{"formula": "YFBr2", "sg": "Immm", "case": "two-dimensional (2D) nanosheet, 1 layer", "xc": "r2SCAN+D3(BJ)", "surface ionisation energy [eV]": 7.78}
{"formula": "Cd2Si2AsP3 (001)", "sg": "C2", "case": "outermost layer half a plane of As, subsurface Cd, from the bulk band edges", "xc": "hybrid DFT (HSE06)", "surface ionisation energy [eV]": 5.12}
{"formula": "NaTa3O8 (001)", "sg": "P21/c", "xc": "DFT (r2SCAN)", "surface ionisation energy [eV]": 8.17}
{"formula": "chalcopyrite ZnSiN2 (101)", "case": "outermost layer half a plane of N, subsurface Zn, from the bulk band edges", "xc": "DFT (r2SCAN)", "surface ionisation energy [eV]": 6.26}
{"formula": "DyFeO3", "sg": "Pnma", "case": "(001) surface, ending in 2 O over O, from the bulk band edges", "xc": "hybrid DFT (HSE06)", "remark": "4f levels left out", "surface ionisation energy [eV]": 6.56}
{"formula": "Ba3W2O9 (01-12)", "sg": "R-3c", "xc": "DFT (r2SCAN)", "surface ionisation energy [eV]": 6.31}
{"formula": "Sb2AsS2", "sg": "C2/m", "case": "two-dimensional (2D) nanosheet, 1 layer", "xc": "HSE06+D3", "surface ionisation energy [eV]": 4.80}
{"formula": "SrMnF6 (10-10)", "sg": "R-3m", "case": "outermost layer F, subsurface 2 F and SrMn, from the bulk band edges", "xc": "r2SCAN+U", "surface ionisation energy [eV]": 9.77}